formula  space group  theory  remark  result  observed
Zr$_{3}$Cu$_{2}$Zn$_{7}$  R-3m, rhombohedral  r²SCAN  -  energy above the convex hull 18 meV/atom; cohesive energy per atom 3.22 eV/atom; Fermi-level density of states 0.45 per eV per atom; γ$_{band}$ 12.7 mJ/(mol K²); crystallographic density D$_{x}$ 7.65 g/cm^3  -
PdTeSe  P3m1, trigonal  PBEsol+DMFT  -  Sommerfeld coefficient γ 3.033 mJ/(mol K²)  -
Y2MnAuC  P4/mmm  r²SCAN  -  energy above the convex hull 0.0 meV/atom; cohesive energy per atom 5.12 eV/atom; Fermi-level density of states 0.37 per eV per atom; γ$_{band}$ 4.40 mJ/(mol K²); crystallographic density D$_{x}$ 7.68 g/cm^3; formation energy per atom including spin-orbit coupling -0.635 eV/atom  -
Ni$_{3}$In$_{2}$Sn  P6/mmm, hexagonal  r²SCAN  -  energy above the convex hull 21 meV/atom; cohesive energy per atom 3.89 eV/atom; Fermi-level density of states 0.59 per eV per atom; γ$_{band}$ 8.34 mJ/(mol K²); crystallographic density D$_{x}$ 8.55 g/cm^3; formation energy per atom including spin-orbit coupling -0.216 eV/atom  -
PrPt$_{4}$In  F-43m, cubic  r²SCAN  4f levels left out  energy above the convex hull 0.0 meV/atom; Fermi-level density of states 0.53 per eV per atom; γ$_{band}$ 7.44 mJ/(mol K²); crystallographic density D$_{x}$ 15.23 g/cm^3; formation energy per atom including spin-orbit coupling -0.832 eV/atom  -
LaMg$_{2}$NiAl  P4/mmm, tetragonal  r²SCAN  -  energy above the convex hull 96 meV/atom; cohesive energy per atom 3.39 eV/atom; Fermi-level density of states 0.24 per eV per atom; γ$_{band}$ 2.85 mJ/(mol K²); crystallographic density D$_{x}$ 4.22 g/cm^3  -
Cu3O2  R-3m  r²SCAN, harmonic  -  S$_{vib}$(298 K, r2SCAN) 138.0 J/(mol K); maximum Γ-point phonon frequency ω$_{max}$ (r²SCAN, no non-analytic term correction) 673 cm⁻¹; frequency of the leading phonon instability in r²SCAN (negative, 0 if no mode is unstable) 0 cm⁻¹; frequency of the lowest-lying optic mode at the Brillouin-zone centre (r²SCAN, imaginary taken as negative) 105 cm⁻¹; average phonon frequency ⟨ω⟩ calculated with r2SCAN 298 cm⁻¹; zero-point energy (r2SCAN) 55.5 meV/atom  -
Ba$_{2}$Bi$_{2}$O$_{5}$  P4/mmm, tetragonal  r²SCAN  -  energy above the convex hull 94 meV/atom; cohesive energy per atom 4.54 eV/atom; Fermi-level density of states 0.05 per eV per atom; γ$_{band}$ 1.08 mJ/(mol K²); crystallographic density D$_{x}$ 7.90 g/cm^3; formation energy per atom including spin-orbit coupling -1.905 eV/atom  -
LaInO$_{3}$  P2$_{1}$/m, monoclinic  r²SCAN  -  vibrational entropy S$_{vib}$ at T = 50 K 10.0 J/(mol K); vibrational entropy S$_{vib}$ at T = 100 K 34.0 J/(mol K); vibrational entropy S$_{vib}$ at T = 200 K 82.5 J/(mol K); vibrational entropy S$_{vib}$ at T = 298 K 120.5 J/(mol K); vibrational entropy S$_{vib}$ at T = 600 K 199.5 J/(mol K); vibrational entropy S$_{vib}$ at T = 1000 K 261.0 J/(mol K)  -
Pd$_{2}$CuSn  Pmma, orthorhombic  r²SCAN  -  energy above the convex hull 73 meV/atom; cohesive energy per atom 4.16 eV/atom; Fermi-level density of states 0.56 per eV per atom; γ$_{band}$ 5.28 mJ/(mol K²); crystallographic density D$_{x}$ 10.66 g/cm^3; formation energy per atom including spin-orbit coupling -0.319 eV/atom  Pd2CuSn (cabriite): density = 10.7 g/cm³
ZrSiS  P4/nmm, tetragonal  r²SCAN  -  vibrational entropy S$_{vib}$ at T = 50 K 2.1 J/(mol K); vibrational entropy S$_{vib}$ at T = 100 K 13.5 J/(mol K); vibrational entropy S$_{vib}$ at T = 200 K 43.5 J/(mol K); vibrational entropy S$_{vib}$ at T = 298 K 68.1 J/(mol K); vibrational entropy S$_{vib}$ at T = 600 K 116.7 J/(mol K); vibrational entropy S$_{vib}$ at T = 1000 K 154.2 J/(mol K)  -
ScMgIn  P3m1, trigonal  r²SCAN  -  energy above the convex hull 42 meV/atom; cohesive energy per atom 3.06 eV/atom; Fermi-level density of states 0.52 per eV per atom; γ$_{band}$ 3.66 mJ/(mol K²); crystallographic density D$_{x}$ 4.60 g/cm^3  -
La$_{6}$PtAu$_{5}$  Immm, orthorhombic  r²SCAN  -  energy above the convex hull 75 meV/atom; cohesive energy per atom 4.75 eV/atom; Fermi-level density of states 0.79 per eV per atom; γ$_{band}$ 22.3 mJ/(mol K²); crystallographic density D$_{x}$ 10.56 g/cm^3; formation energy per atom including spin-orbit coupling -0.896 eV/atom  -
AgAl with Cu on 1 of 10 Ag sites and Sb on 1 of 10 Al sites  -  r²SCAN  it fails the test of stability  (V$_{compound}$ − V$_{elements}$)/V$_{elements}$ -1.57 %; enthalpy of formation from the elements 0.0305 eV/atom; formation energy relative to competing phases 0.098 eV/atom  -
Hf$_{4}$Ru$_{5}$Ga  P4/mmm, tetragonal  r²SCAN  -  energy above the convex hull 7 meV/atom; cohesive energy per atom 6.76 eV/atom; Fermi-level density of states 0.19 per eV per atom; γ$_{band}$ 4.4 mJ/(mol K²); crystallographic density D$_{x}$ 13.21 g/cm^3; formation energy per atom including spin-orbit coupling -0.796 eV/atom  -
Ba$_{3}$(PO$_{4}$)$_{2}$  R-3m, rhombohedral  r²SCAN  -  constant-volume heat capacity at 50 K 61 J/(mol K); constant-volume heat capacity at 100 K 126 J/(mol K); constant-volume heat capacity at 200 K 192 J/(mol K); constant-volume heat capacity at 298 K 231 J/(mol K); constant-volume heat capacity at 600 K 289 J/(mol K); constant-volume heat capacity at 1000 K 309 J/(mol K)  -
Pb$_{2}$SrS$_{3}$  P-3m1, trigonal  r²SCAN  -  entropy at 298.15 K 251.34 J/(mol K)  -
YNi$_{4}$Cd  F-43m, cubic  PBEsol+DMFT  -  Sommerfeld coefficient γ 15.318 mJ/(mol K²)  -
Sc$_{4}$MgSi$_{2}$  Ibam, orthorhombic  PET-OMat, harmonic, at constant volume, on a structure that the potential relaxed and DFT didn't  -  harmonic phonon heat capacity at 298 K calculated with a machine-learned potential 159.6 J/(mol K)  -
BaCa$_{2}$Pt$_{2}$  Cmc2$_{1}$, orthorhombic  r²SCAN  -  energy above the convex hull 51 meV/atom; cohesive energy per atom 4.34 eV/atom; Fermi-level density of states 0.29 per eV per atom; γ$_{band}$ 3.40 mJ/(mol K²); crystallographic density D$_{x}$ 7.16 g/cm^3; formation energy per atom including spin-orbit coupling -0.778 eV/atom  -
Ca$_{2}$Y$_{2}$O$_{5}$  R-3m, rhombohedral  PET-MAD, harmonic, on a structure that the potential relaxed and DFT didn't  -  MLIP ratio of the top to the bottom of the first phonon gap (1 if gapless) 1; vibrational zero-point energy calculated with a machine learning force field 55.0 meV/atom; harmonic lattice entropy at 298 K from ML force field phonons 196.2 J/(mol K)  -
KGaSnTe$_{3}$  Cmcm, orthorhombic  r²SCAN+rVV10  -  energy above the convex hull 33 meV/atom; cohesive energy per atom 3.11 eV/atom; Fermi-level density of states 0.05 per eV per atom; γ$_{band}$ 0.78 mJ/(mol K²); crystallographic density D$_{x}$ 5.06 g/cm^3; formation energy per atom including spin-orbit coupling -0.611 eV/atom  -
PdAu4Bi10  R-3m  r²SCAN+rVV10  -  energy above the convex hull 26 meV/atom; cohesive energy per atom 3.04 eV/atom; Fermi-level density of states 0.27 per eV per atom; γ$_{band}$ 9.4 mJ/(mol K²); crystallographic density D$_{x}$ 11.85 g/cm^3; formation energy per atom including spin-orbit coupling 0.033 eV/atom  -
Sc$_{3}$MgC$_{4}$  Immm, orthorhombic  r²SCAN  -  energy above the convex hull 30 meV/atom; cohesive energy per atom 5.99 eV/atom; Fermi-level density of states 0.24 per eV per atom; γ$_{band}$ 4.48 mJ/(mol K²); crystallographic density D$_{x}$ 3.55 g/cm^3  -